DFT results

* MgMnVF6 (space group P42nm): r2SCAN+U distance to the next valence band of its spin 0.00 eV, distance to the valence top of the other spin 2.06 eV
* C$_{16}$H$_{22}$N$_{10}$O$_{10}$ (space group P-1, no. 2): r2SCAN+rVV10 electron mass (at 6° from a) 19 m_e, electron mass (at 8° from the normal to the ab plane) 28 m_e
* BaZnSn$_{2}$Se$_{6}$ (space group C2/c, no. 15): r2SCAN+rVV10 electrons per atom (filled shells, Ba 5p) 6.0, band centre from the valence band top (filled shells, Ba 5p) -12.66 eV, electrons per atom (filled shells, Zn 3d) 10, band centre from the valence band top (filled shells, Zn 3d) -6.43 eV, electrons per atom (filled shells, Sn 5s) 1.3, band centre from the valence band top (filled shells, Sn 5s) -8.04 eV
* Sr$_{3}$Zn$_{2}$In$_{2}$ (space group C2/m, no. 12): r2SCAN (remark: metallic, and in good metals electrons carry most of the heat) bulk over shear modulus 2.70, longitudinal sound speed 3.15 km/s, transverse sound speed 1.57 km/s, mean sound speed 1.76 km/s, Debye temperature 167 K, minimum lattice thermal conductivity 0.35 W/(m K)
* Rb$_{2}$CuF$_{5}$ (space group P4/mmm, no. 123): r2SCAN magnetic moment 0.0 μB per atom
* ScHI$_{2}$ (space group R3m, no. 160), +1.5% shear strain between [1-100] and [0001]: HSE03 (remark: doubtful) electron effective mass 0.99 electron masses
* hexagonal lanthanum(III) oxide (space group P-3m1, no. 164), N$_{O}$-N$_{O}$: HSE06 (remark: a level of N_O–N_O may be missing) transition level above valence band (+3/+2) 2.38 eV, transition level below conduction band (+3/+2) 2.93 eV, transition level above valence band (+2/-2) 3.01 eV, transition level below conduction band (+2/-2) 2.30 eV
* KCeAuSe$_{3}$ (space group Cmcm, no. 63): r2SCAN+rVV10 hole mass (along a) 0.54 m_e, hole mass (along c) 2.2 m_e
* AgFeV2O7 (space group P-1): r2SCAN+U shear modulus 36.5 GPa, Young's modulus 96.5 GPa, Poisson ratio 0.32, density 4.42 g/cm³, hydrostatic bulk modulus 86.8 GPa, universal anisotropy index 1.0
* V$_{6}$WGe (space group Amm2, no. 38): r2SCAN unscreened plasma energy of free electrons 3.51 eV, least unscreened plasma energy over polarisations 2.94 eV, lowest plasmon 21.90 eV, sunlight absorbed by an opaque piece 39 %, daylight through a 10 nm film 20 %, width of hyperbolic range 0.00 eV
* Ta$_{3}$MoCo$_{2}$ (space group Fmm2, no. 42): r2SCAN permittivity at 633 nm (ε1) 0.42, permittivity at 633 nm (ε2) 31
* Ga$_{5}$PAsSb$_{3}$ (space group Imm2, no. 44): PBEsol volume 25 Å³ per atom